Computed values

According to r2SCAN+rVV10, Na2GeO2(OH)2·5H2O (P21) has a H 1s orbital occupancy per atom of 0.4 and an occupied H 1s band centre relative to the VBM of -6.00 eV.
At the r2SCAN0 level, tetragonal KAg₂PS₄ (No. 121) shows a computed Eg (direct) of 3.79 eV.
At the AM05 level, monoclinic Zr₂GaN (No. 12) shows an average DOS within approximately ±0.4 eV of the Fermi level of 0.383 states/eV per atom.
According to AM05, rock-salt YbSe (Fm-3m) has an enthalpy of formation of -1.9 eV/atom. In the lab, it shows a formation enthalpy of -2.3004 eV/atom (298 K).
According to r2SCAN+rVV10, La3CuGaSe7 (P63) has a ρλ product along the least favorable axis of 62.4 ×10⁻¹⁶ Ω m².
According to r2SCAN meta-GGA, hexagonal ScTaN₂ (No. 194) has an ε1 at 633 nm of 20 and a dielectric loss factor ε″ at 633 nm wavelength of 14.
According to r2SCAN+rVV10, AuIrTe4 (P2/m) has an ε1 at 633 nm of 11 and a dielectric loss factor ε″ at 633 nm wavelength of 24.
At the r2SCAN meta-GGA level, BiCoSe (Pmn21) shows an average partial charge on bismuth by Bader partitioning of 0.40 e, an average partial charge on cobalt by Bader partitioning of 0.20 e and an average partial charge on selenium by Bader partitioning of -0.60 e.